Simulation summary

formula; symmetry; system; method; result
Sr3GeO5; P4/ncc; -; r²SCAN; "phonon contribution to the entropy (T = 50 K) 19.8 J/(mol K); phonon contribution to the entropy (T = 100 K) 68.4 J/(mol K); phonon contribution to the entropy (T = 200 K) 158.4 J/(mol K); phonon contribution to the entropy (T = 298 K) 226.8 J/(mol K); phonon contribution to the entropy (T = 600 K) 367.2 J/(mol K); phonon contribution to the entropy (T = 1000 K) 477.9 J/(mol K)"
MgYLa2; I4/mmm; -; r²SCAN; "E_hull 16 meV/atom; cohesive energy 3.48 eV/atom; density of states at the Fermi level 0.92 per eV per atom; Sommerfeld parameter γ from the bare DOS at E_F 8.64 mJ/(mol K²); density 4.81 g/cm^3"
NiTaTiSi5; P4/mmm; -; PBEsol+DMFT; Sommerfeld constant 13.856 mJ/(mol K²)
ScNb(PO4)2(SO4); Cc; -; a learned potential, harmonic, on a structure that the potential relaxed and DFT didn't; "upper-to-lower edge frequency ratio of the lowest phonon band gap (machine-learning potential, 1 if no gap) 1.13; zero-point energy from a machine-learned potential 96.4 meV/atom; vibrational entropy at 298 K by a learned potential 284 J/(mol K)"
Nb7Ta2; C2/m; (010) slab, 4.6 Å film; PBEsol+DMFT; Sommerfeld constant 30.933 mJ/(mol K²)
Sn2InBa; Pnma; -; r²SCAN; "E_hull 57 meV/atom; cohesive energy 3.23 eV/atom; density of states at the Fermi level 0.35 per eV per atom; Sommerfeld parameter γ from the bare DOS at E_F 3.28 mJ/(mol K²); density 6.09 g/cm^3; SOC-corrected formation energy -0.496 eV/atom"
GaAu4La; Cmcm; -; r²SCAN; "E_hull 80 meV/atom; cohesive energy 3.94 eV/atom; density of states at the Fermi level 0.42 per eV per atom; Sommerfeld parameter γ from the bare DOS at E_F 5.94 mJ/(mol K²); density 13.43 g/cm^3; SOC-corrected formation energy -0.541 eV/atom"
ZnPd2; P2/m; -; r²SCAN; "E_hull 27 meV/atom; cohesive energy 3.68 eV/atom; density of states at the Fermi level 0.36 per eV per atom; Sommerfeld parameter γ from the bare DOS at E_F 2.52 mJ/(mol K²); density 10.78 g/cm^3"
SrPt3Ga4; P4/mmm; -; r²SCAN; "E_hull 37 meV/atom; cohesive energy 4.57 eV/atom; density of states at the Fermi level 0.41 per eV per atom; Sommerfeld parameter γ from the bare DOS at E_F 7.76 mJ/(mol K²); density 10.35 g/cm^3; SOC-corrected formation energy -0.770 eV/atom"
CuSnN2H12O6; P-1; -; r2SCAN+rVV10; "constant-volume heat capacity (Cv, 50 K) 40 J/(mol K); constant-volume heat capacity (Cv, 100 K) 101 J/(mol K); constant-volume heat capacity (Cv, 200 K) 198 J/(mol K); constant-volume heat capacity (Cv, 298 K) 262 J/(mol K); constant-volume heat capacity (Cv, 600 K) 365 J/(mol K); constant-volume heat capacity (Cv, 1000 K) 429 J/(mol K)"
Zn2RhCa8; C2/m; -; r²SCAN; "E_hull 57 meV/atom; cohesive energy 2.43 eV/atom; density of states at the Fermi level 0.95 per eV per atom; Sommerfeld parameter γ from the bare DOS at E_F 24.5 mJ/(mol K²); density 2.75 g/cm^3"
BaCu6Te6Se; P2; -; r²SCAN; "E_hull 39 meV/atom; cohesive energy 3.35 eV/atom; density of states at the Fermi level 0.03 per eV per atom; Sommerfeld parameter γ from the bare DOS at E_F 0.8 mJ/(mol K²); density 6.64 g/cm^3; SOC-corrected formation energy -0.374 eV/atom"
BiSb11; Cm; -; r2SCAN+rVV10; "E_hull 5 meV/atom; cohesive energy 2.77 eV/atom; density of states at the Fermi level 0.04 per eV per atom; Sommerfeld parameter γ from the bare DOS at E_F 1.1 mJ/(mol K²); density 6.88 g/cm^3; SOC-corrected formation energy 0.007 eV/atom"
V4N3; I4/mmm; on the lattice of Nb4N3; PBEsol+DMFT; Sommerfeld constant 39.130 mJ/(mol K²)
Cd3Cu7Ni5Sc3; P3m1; -; r2SCAN, quasi-harmonic to first order, at constant pressure, with the electrons' part, if any; C_P (r²SCAN, T = 300 K) 441 J/(mol K)
CoTi6Sb2; P-62m; -; r²SCAN; "E_hull 15 meV/atom; cohesive energy 4.67 eV/atom; density of states at the Fermi level 0.58 per eV per atom; Sommerfeld parameter γ from the bare DOS at E_F 12.24 mJ/(mol K²); density 6.26 g/cm^3; SOC-corrected formation energy -0.456 eV/atom"